Calculated properties

Hg₂Os₂O₇ (Fd3̄m, cubic) by DFT-r2SCAN → average Hg Bader charge 1.11 e, average Os Bader charge 2.42 e, average O Bader charge -1.01 e
K₂YGaBr₆ (R3, rhombohedral) by r²SCAN+rVV10 → average K Bader charge 0.86 e, average Y Bader charge 2.09 e, average Ga Bader charge 0.70 e, average Br Bader charge -0.75 e
ScMg₂Co₉ (R3̄m, rhombohedral) by DFT-r2SCAN → average Sc Bader charge 1.61 e, average Mg Bader charge 1.58 e, average Co Bader charge -0.53 e
TiAgAu (P4/nmm) by DFT-r2SCAN → average Ti Bader charge 0.97 e, average Ag Bader charge 0.03 e, average Au Bader charge -1.01 e